DFT results

Formula & Functional & Result \\
\hline
ZrH$_2$(112) [I4/mmm]/YB$_4$(001) [P4/mbm] interface & r2SCAN+rVV10 & work per unit area to separate the interface into two free surfaces 3.34 J/m²; smallest cross-interface atomic separation 2.18 Å; contact potential -1.47 eV \\
P63/mmc Tl(10-10) on P-6m2 WC(10-10) & r2SCAN+rVV10 & work per unit area to separate the interface into two free surfaces 1.63 J/m²; smallest cross-interface atomic separation 2.37 Å; contact potential -1.83 eV \\
Pb$_2$O$_3$(100) [P2$_1$/c]/BeTe(110) [F$\bar{4}$3m] interface & r2SCAN+rVV10 & work per unit area to separate the interface into two free surfaces 1.19 J/m²; smallest cross-interface atomic separation 1.48 Å; interfacial dipole -1.08 eV \\
LaAlO$_3$(0001) [R$\bar{3}$c]/MgF$_2$(101) [P4$_2$/mnm] interface & r2SCAN+rVV10 & work per unit area to separate the interface into two free surfaces 1.32 J/m²; smallest cross-interface atomic separation 1.90 Å; interfacial dipole -0.632 eV \\